AsSI (P-1) was studied in MN15, where its calculated band gap equals 3.34 eV.
Within r2SCAN, CdZnSeS (R3m) is found to have a volume of 23.9 Å³/atom.
CrS (P21/c) was studied in HSE06, where its calculated band gap equals 1.78 eV.
Within r2SCAN, NiRuIn2 (P4/mmm) is found to have a shear modulus of 63.8 GPa, a Young's modulus of 169 GPa, a Poisson ratio of 0.32, a density of 10.2 g/cm³, a hydrostatic bulk modulus of 160 GPa and a universal anisotropy index of 1.4.